DFT results

BiAlV2O8 (P-3m1, #164) | DFT-r2SCAN | mean Bader charge (Bi) 2.10 e | mean Bader charge (Al) 2.61 e | mean Bader charge (V) 2.28 e | mean Bader charge (O) -1.16 e
NiAl2O4 (Cm) | r²SCAN+U | mean Bader charge (Ni) 1.31 e | mean Bader charge (Al) 2.58 e | mean Bader charge (O) -1.62 e
Bi2MgMnS4Br2 (C2/m, #12) | DFT-r2SCAN | mean Bader charge (Bi) 1.37 e | mean Bader charge (Mg) 1.71 e | mean Bader charge (Mn) 1.30 e | mean Bader charge (S) -1.03 e | mean Bader charge (Br) -0.81 e
NaAc(TeO3)2 (C2/c, #15) | DFT-r2SCAN | mean Bader charge (Na) 0.88 e | mean Bader charge (Ac) 2.41 e | mean Bader charge (Te) 2.26 e | mean Bader charge (O) -1.30 e
KPtF6 (R-3, #148) | DFT-r2SCAN | mean Bader charge (K) 0.93 e | mean Bader charge (Pt) 2.29 e | mean Bader charge (F) -0.54 e
Ca3Mg4Si4 (Immm, #71) | DFT-r2SCAN | mean Bader charge (Ca) 1.35 e | mean Bader charge (Mg) 1.50 e | mean Bader charge (Si) -2.51 e
Y8RuAl3 (P63mc, #186) | DFT-r2SCAN | mean Bader charge (Y) 1.27 e | mean Bader charge (Ru) -3.23 e | mean Bader charge (Al) -2.32 e
Rb3Ce3TiTe8 (R-3m, #166) | r²SCAN+rVV10 | mean Bader charge (Rb) 0.79 e | mean Bader charge (Ce) 1.70 e | mean Bader charge (Ti) 1.61 e | mean Bader charge (Te) -1.13 e
Ba3TeO4Cl2 (Amm2, #38) | DFT-r2SCAN | mean Bader charge (Ba) 1.58 e | mean Bader charge (Te) 2.24 e | mean Bader charge (Cl) -0.84 e | mean Bader charge (O) -1.33 e
PbMoCl6 (C2/c) | r²SCAN+U+rVV10 | mean Bader charge (Pb) 1.39 e | mean Bader charge (Mo) 1.99 e | mean Bader charge (Cl) -0.56 e
KOsOF4 (C2/m, #12) | DFT-r2SCAN | mean Bader charge (K) 0.92 e | mean Bader charge (Os) 2.62 e | mean Bader charge (O) -0.94 e | mean Bader charge (F) -0.65 e
Mo13Cr3 (Amm2, #38) | DFT-r2SCAN | mean Bader charge (Mo) -0.06 e | mean Bader charge (Cr) 0.27 e